Computed values

## Rh3Sn (#221)
r²SCAN results
net moment per formula unit: 0.00 μB

## NaLi2CrF6 (#148)
MS1 results
remark: another spin order may be lower
net moment per formula unit: 3.0 μB

## V3Ge2Sn (#156)
HSE results
remark: doubtful; another spin order may be lower
net moment per formula unit: 1.46 μB

## Ag2CrO2 (#164)
HSE results
net moment per formula unit: 2.92 μB

## Pd2IrSiTe2 (Pnma)
r²SCAN results
net moment per formula unit: 0.00 μB

## Rb2AgGaAs2 (#72)
r2SCAN+rVV10 results
net moment per formula unit: 0.00 μB

## CaV3O6 (#12)
r²SCAN results
net moment per formula unit: 0.00 μB

## Cs4CdBi2 (R-3m)
r²SCAN results
net moment per formula unit: 0.00 μB

## Sn3O4 (#14)
HSE results
net moment per formula unit: 0.00 μB

## HfW2N4 (#60)
r²SCAN results
net moment per formula unit: 0.00 μB

## RuNb2O7 (C2/m)
r2SCAN+rVV10 results
net moment per formula unit: 0.00 μB

## Mn4SiC2As (P-6m2)
r²SCAN results
remark: not the ground state
net moment per formula unit: 8.66 μB

## NaNbS6 (#9)
r²SCAN results
net moment per formula unit: 0.00 μB

## TiPdCuAu (#119)
r²SCAN results
net moment per formula unit: 0.63 μB

## MnFe9CoPt (P4mm)
r²SCAN results
remark: another spin order may be lower
net moment per formula unit: 30.35 μB

## UBN (#63)
GGA-PBE results
net moment per formula unit: 0.00 μB